Simulation summary

r2SCAN gives Hf12CrSn5C6 in P-62m a net moment of 0.00 μB/atom.
r2SCAN predicts that Ca2MgBiN in P4/mmm has a states at the Fermi level of 0.013 per eV per atom.
TM gives the scandium gallium nitride ScGaN₂ in R3̄m, rhombohedral (+1% uniaxial deformation along [0001]) a computed smallest direct gap of 2.812 eV.
LDA gives magnesium telluride in F4̄3m, cubic (under +2.25% shear between [001] and [110]) a mean electronic relative permittivity of 5.659 and a long-wavelength refractive index (mean over directions) of 2.379.
HSE06 gives LiCm5S8 in I-4 a computed band gap of 2.44 eV.
PBEsol predicts that intermetallic MgHfZn₂ in Fm3̄m, cubic has a volume of 16.9 Å³/atom.
BLYP+U gives intermetallic Lu₂PdAg in P4/mmm, tetragonal (remark: doubtful) a mean Fermi velocity of 5.194 10⁵ m/s.
r2SCAN predicts that As₂BaHfO₈ in C2/m, monoclinic has an energy of formation of -2.47 eV/atom.